Simulation summary

| Compound | Symmetry | Theory | Remark | Result |
|---|---|---|---|---|
| Br6Tl2Zr | Fm-3m | HSEsol | - | magnetic moment 0.00 μB/formula unit |
| KMnCl3 (potassium manganese trichloride) | Pnma | r²SCAN | - | net magnetic moment 0.00 μB/formula unit |
| AsBaGeSbSn | R3m | HSE | - | magnetic moment 0.00 μB per formula unit |
| Fe2W | P63/mmc | GGA-PBEsol | doubtful | magnetic moment per formula unit 1.14 μB |
| BiGeTe2 | P-3m1 | r²SCAN+rVV10 | - | total magnetic moment 0.00 μB per formula unit |
| PbAlF5 | P21/m | r²SCAN | - | total magnetization per formula unit 0.00 Bohr magnetons |
| Ni6Th5 | Cmmm | r²SCAN | - | magnetic moment per formula unit 0.00 μB |
| CrCuFe2 | I4/mmm | r²SCAN | doubtful; another spin order may be lower | total spin moment per formula unit 2.24 μB |